crystal & space group & functional & result \\
\hline
Zr$_4$SnC$_2$As & P-6m2, No. 187 & HSE03 & cell volume 136.8 Å³; number of formula units Z 1; volume per atom 17.10 Å³ \\
NiAs-type MoN & P63/mmc & DFT (LDA) & cell volume (Z = 2) 38.94 Å³ \\